First-principles data

Crystal, Space group, Case, Theory, Remark, Result
MgB4, Pnma, interstitial H atom, r2SCAN with HSE06 band edges, further charges may be stable, transition level ε(+1/−1) measured from the VBM 0.34 eV; transition level ε(+1/−1) measured down from the CBM 0.33 eV
2H ε-GaSe, -, "Se vacancy, on the 2g position, fractional coordinates 0, 0, 0.35", DFT-HSE06, -, transition level ε(0/−1) measured from the VBM 1.22 eV; transition level ε(0/−1) measured down from the CBM 0.63 eV; transition level ε(−1/−2) measured from the VBM 1.61 eV; transition level ε(−1/−2) measured down from the CBM 0.23 eV
NaBS2O8, P2/c, Si substitutional on B, DD-RSH-CAM, -, transition level ε(+1/−1) measured from the VBM 7.29 eV; transition level ε(+1/−1) measured down from the CBM 4.48 eV
CNAS (NbAl3Ca3Si2O14), -, interstitial H atom, r2SCAN with HSE06 band edges, -, transition level ε(+1/0) measured from the VBM 4.22 eV; transition level ε(+1/0) measured down from the CBM 1.37 eV
ordered GeSe0.25S0.75, P-1, "N substitutional on S, 2i Wyckoff site with reduced coordinates (0.21, 0.69, 0.15)", r2SCAN+rVV10 with HSE06 band edges, further charges may be stable, transition level ε(0/−1) measured from the VBM 0.22 eV; transition level ε(0/−1) measured down from the CBM 1.41 eV
BaSb2Se4, P21/c, interstitial Se, r2SCAN+rVV10 with HSE06 band edges, further charges may be stable, transition level ε(0/−2) measured from the VBM 1.08 eV; transition level ε(0/−2) measured down from the CBM 0.57 eV
rutile SnO2, P42/mnm, vacancy of O next to a vacancy of Sn, DFT-r2SCAN, v_O–v_Sn can rearrange into a lower defect, transition level ε(−1/−2) measured from the VBM 1.07 eV
SbSe2, C2/m, Sb vacancy, r2SCAN+rVV10 with HSE06 band edges, -, transition level ε(+1/−3) measured from the VBM 0.54 eV; transition level ε(+1/−3) measured down from the CBM 0.67 eV